DFT results

Calculations on Ca₆AsN₂Br₃ (C2/m) with r2SCAN yield a Bader volume averaged over Ca sites of 13.9 Å³, a Bader volume averaged over As sites of 38.4 Å³, a Bader volume averaged over N sites of 22.7 Å³ and a Bader volume averaged over Br sites of 35.9 Å³.